Computed values

Q: What does DFT (r2SCAN) give for orthorhombic ScCoB4 (Pbam)?
A: The Co quadrupolar coupling constant CQ (absolute value) is 40.3 MHz and the highest nuclear quadrupole resonance frequency of cobalt is 8.37 MHz.

Q: What does r2SCAN+rVV10 give for CsLi2ICl2 (P21/m)?
A: The Li quadrupolar coupling constant CQ (absolute value) is 0.126 MHz, the highest nuclear quadrupole resonance frequency of lithium is 0.070 MHz, the I-site Vzz is 1.48 ×10²¹ V/m², the ηQ(I) is 0.56, the I quadrupolar coupling constant CQ (absolute value) is 24.7 MHz and the highest nuclear quadrupole resonance frequency of iodine is 7.03 MHz.

Q: What does DFT (r2SCAN) give for trigonal NaLaCu2P2 (P-3m1)?
A: The La quadrupolar coupling constant CQ (absolute value) is 4.23 MHz, the highest nuclear quadrupole resonance frequency of lanthanum is 0.906 MHz, the Cu-site Vzz is 10.2 ×10²¹ V/m², the ηQ(Cu) is 0.00, the Cu quadrupolar coupling constant CQ (absolute value) is 54.4 MHz and the highest nuclear quadrupole resonance frequency of copper is 27.2 MHz.

Task: estimate the DFT (r2SCAN) result for tetragonal HfZrAgAu (P4mm).
Answer: Zr quadrupolar coupling constant CQ (absolute value) 20.4 MHz, highest nuclear quadrupole resonance frequency of zirconium 6.11 MHz, Ag-site Vzz -4.10 ×10²¹ V/m² and ηQ(Ag) 0.00

Task: estimate the DFT (r2SCAN) result for monoclinic Ca2(OH)2IBr (Cm).
Answer: Br quadrupolar coupling constant CQ (absolute value) 6.68 MHz and highest nuclear quadrupole resonance frequency of bromine 3.72 MHz

Q: What does r2SCAN+U give for Rb2Li2PuO4 (C2/m)?
A: The Li quadrupolar coupling constant CQ (absolute value) is 0.124 MHz and the highest nuclear quadrupole resonance frequency of lithium is 0.062 MHz.

Task: estimate the DFT (r2SCAN) result for Hf6MnBi2 (P-62m).
Answer: Bi quadrupolar coupling constant CQ (absolute value) 7.09 MHz and highest nuclear quadrupole resonance frequency of bismuth 1.10 MHz

Q: What does r2SCAN+U give for cubic Sc2V2O7 (Fd-3m)?
A: The V quadrupolar coupling constant CQ (absolute value) is 5.82 MHz and the highest nuclear quadrupole resonance frequency of vanadium is 1.25 MHz.

Q: What does DFT (r2SCAN) give for SrCaCu2Ga2 (P-3m1)?
A: The Ca quadrupolar coupling constant CQ (absolute value) is 0.067 MHz, the highest nuclear quadrupole resonance frequency of calcium is 0.014 MHz, the Cu-site Vzz is 4.41 ×10²¹ V/m², the ηQ(Cu) is 0.00, the Cu quadrupolar coupling constant CQ (absolute value) is 23.4 MHz and the highest nuclear quadrupole resonance frequency of copper is 11.7 MHz.

Q: What does DFT (r2SCAN) give for KRu2O8 (C2/m)?
A: The Ru quadrupolar coupling constant CQ (absolute value) is 30.0 MHz and the highest nuclear quadrupole resonance frequency of ruthenium is 8.87 MHz.

Q: What does r2SCAN+U give for trigonal CaZnCoF6 (P-31c)?
A: The Zn quadrupolar coupling constant CQ (absolute value) is 3.96 MHz, the highest nuclear quadrupole resonance frequency of zinc is 1.19 MHz, the Co-site Vzz is 9.76 ×10²¹ V/m², the ηQ(Co) is 0.00, the Co quadrupolar coupling constant CQ (absolute value) is 99.1 MHz and the highest nuclear quadrupole resonance frequency of cobalt is 21.2 MHz.

Q: What does DFT (r2SCAN) give for tetragonal ScZrPd14 (P4/mmm)?
A: The Zr quadrupolar coupling constant CQ (absolute value) is 5.84 MHz and the highest nuclear quadrupole resonance frequency of zirconium is 1.75 MHz.